| formula | symmetry | theory | result |
|---|---|---|---|
| LaNi2In | Pmma | DFT (r2SCAN) | energy above hull 4 meV/atom; cohesive energy 4.33 eV/atom; states at Fermi level 0.51 per eV per atom; unenhanced Sommerfeld coefficient 4.84 mJ/(mol K²); density 7.97 g/cm³ |
| intermetallic HfAgZn₁₄ | No. 38 | DFT (r2SCAN) | energy above hull 77 meV/atom; cohesive energy 1.89 eV/atom; states at Fermi level 0.24 per eV per atom; unenhanced Sommerfeld coefficient 9.0 mJ/(mol K²); density 8.23 g/cm³; formation energy with spin-orbit coupling -0.021 eV/atom |
| lanthanum cobalt nitride (LaCoN) | No. 131 | DFT (r2SCAN) | energy above hull 172 meV/atom; cohesive energy 5.33 eV/atom; states at Fermi level 0.26 per eV per atom; unenhanced Sommerfeld coefficient 1.83 mJ/(mol K²); density 7.05 g/cm³ |
| intermetallic Y₃Rh₂Ga₃ | No. 63 | DFT (r2SCAN) | energy above hull 25 meV/atom; cohesive energy 4.84 eV/atom; states at Fermi level 0.56 per eV per atom; unenhanced Sommerfeld coefficient 10.56 mJ/(mol K²); density 6.94 g/cm³ |
| intermetallic LaRh₂IrGa₄ | No. 166 | DFT (r2SCAN) | energy above hull 96 meV/atom; cohesive energy 4.86 eV/atom; states at Fermi level 0.30 per eV per atom; unenhanced Sommerfeld coefficient 5.68 mJ/(mol K²); density 9.73 g/cm³; formation energy with spin-orbit coupling -0.696 eV/atom |
| intermetallic CaLa₃Cu₄ | No. 123 | DFT (r2SCAN) | energy above hull 56 meV/atom; cohesive energy 3.78 eV/atom; states at Fermi level 0.79 per eV per atom; unenhanced Sommerfeld coefficient 14.96 mJ/(mol K²); density 6.22 g/cm³ |
| YMg7Ag5 | Imm2 | DFT (r2SCAN) | energy above hull 36 meV/atom; cohesive energy 2.51 eV/atom; states at Fermi level 0.48 per eV per atom; unenhanced Sommerfeld coefficient 14.7 mJ/(mol K²); density 5.05 g/cm³ |
| Y₆Pt₂Te₃Se | No. 12 | r²SCAN+rVV10 | energy above hull 29 meV/atom; cohesive energy 5.62 eV/atom; states at Fermi level 0.50 per eV per atom; unenhanced Sommerfeld coefficient 14.0 mJ/(mol K²); density 7.12 g/cm³; formation energy with spin-orbit coupling -1.576 eV/atom |
| strontium iridium carbide (Sr₃Ir₂C) | No. 15 | DFT (r2SCAN) | energy above hull 26 meV/atom; cohesive energy 4.81 eV/atom; states at Fermi level 0.49 per eV per atom; unenhanced Sommerfeld coefficient 6.90 mJ/(mol K²); density 7.44 g/cm³; formation energy with spin-orbit coupling -0.267 eV/atom |
| intermetallic PtAg₃ | No. 221 | DFT (r2SCAN) | energy above hull 27 meV/atom; cohesive energy 3.59 eV/atom; states at Fermi level 0.30 per eV per atom; unenhanced Sommerfeld coefficient 2.80 mJ/(mol K²); density 12.95 g/cm³; formation energy with spin-orbit coupling 0.002 eV/atom |
| titanium zinc arsenide (Ti₆ZnAs₂) | No. 189 | DFT (r2SCAN) | energy above hull 39 meV/atom; cohesive energy 4.58 eV/atom; states at Fermi level 0.71 per eV per atom; unenhanced Sommerfeld coefficient 15.12 mJ/(mol K²); density 5.78 g/cm³ |
| Y8GaTe4Se3 | R-3m | r²SCAN+rVV10 | energy above hull 13 meV/atom; cohesive energy 5.19 eV/atom; states at Fermi level 0.29 per eV per atom; unenhanced Sommerfeld coefficient 11.0 mJ/(mol K²); density 5.96 g/cm³; formation energy with spin-orbit coupling -1.688 eV/atom |